First-principles data

formula; symmetry; experiment; functional; result
GaTaN2; P63/mmc; -; r2SCAN; "G 195 GPa; Young's modulus E 481 GPa"
Mg2Au2In; P4/mbm; -; r2SCAN; "G 29.4 GPa; Young's modulus E 78.4 GPa; Poisson ratio (ν) 0.33; calculated density 9.50 g/cm³; incompressibility K 76.5 GPa; universal anisotropy 1.2"
Ga5As3Te3; Pmm2; -; r2SCAN+rVV10; "G 33 GPa; Young's modulus E 82 GPa"
Mg2V3S5 (magnesium vanadium sulfide); C2/c; -; r2SCAN; "G 60 GPa; Young's modulus E 147 GPa"
magnesium niobate; R3; -; r2SCAN; "G 56 GPa; Young's modulus E 145 GPa"
anti-CdI2-type Ti2O; P-3m1; density 5 g/cm³ (hexagonal, X-ray density); r2SCAN; "G 121 GPa; Young's modulus E 301 GPa; Poisson ratio (ν) 0.25; calculated density 5.11 g/cm³; incompressibility K 198 GPa; universal anisotropy 0.49"
BaZn2Sn2 intermetallic; I4/mmm; BaZn2Sn2 (CaBe2Ge2 type, P4/nmm): density 6.63 g/cm³ (measured density); r2SCAN; "G 26.6 GPa; Young's modulus E 67.9 GPa; Poisson ratio (ν) 0.27; calculated density 6.59 g/cm³; incompressibility K 50.0 GPa; universal anisotropy 0.42"
MgRhCuAu; Pmmm; -; r2SCAN; "G 50.5 GPa; Young's modulus E 136 GPa; Poisson ratio (ν) 0.34; calculated density 11 g/cm³; incompressibility K 144 GPa; universal anisotropy 2.9"
NbSb3O7; P-1; -; r2SCAN+rVV10; "G 23 GPa; Young's modulus E 57 GPa"
YAlIrO6 (yttrium aluminum iridium oxide); P-31c; -; r2SCAN; "G 77.1 GPa; Young's modulus E 201 GPa; Poisson ratio (ν) 0.30; calculated density 6.35 g/cm³; incompressibility K 165 GPa; universal anisotropy 0.54"
Zn2Fe(PO4)2; P-1; -; r2SCAN+U; "G 29.5 GPa; Young's modulus E 81.9 GPa; Poisson ratio (ν) 0.39; calculated density 3.97 g/cm³; incompressibility K 120 GPa; universal anisotropy 1.6"
Sc4InSiN2; P-6m2; -; r2SCAN; "G 83.4 GPa; Young's modulus E 203 GPa; Poisson ratio (ν) 0.22; calculated density 4.53 g/cm³; incompressibility K 120 GPa; universal anisotropy 0.01"
PtGe2Si3As2; P-1; -; r2SCAN+rVV10; "G 73 GPa; Young's modulus E 178 GPa"
K4CdBr6 (potassium cadmium bromide); R-3c; -; r2SCAN+rVV10; "G 10.1 GPa; Young's modulus E 25.6 GPa; Poisson ratio (ν) 0.27; calculated density 3.50 g/cm³; incompressibility K 18.3 GPa; universal anisotropy 0.11"
T2-Ta5SiB2; I4/mcm; -; r2SCAN; "G 178 GPa; Young's modulus E 434 GPa"
Mg3Pd2In2 intermetallic; R-3m; -; r2SCAN; "G 28.1 GPa; Young's modulus E 75.1 GPa; Poisson ratio (ν) 0.34; calculated density 6.37 g/cm³; incompressibility K 72.2 GPa; universal anisotropy 0.86"